Calculated properties

1. tetragonal TiCu2Ag2S4 (#121), carriers: both: full matrix elements in PBEsol, on HSE06's bands mobility of electrons from a full-matrix-element calculation 58 cm² V⁻¹ s⁻¹, hole mobility calculated with full matrix elements 20 cm² V⁻¹ s⁻¹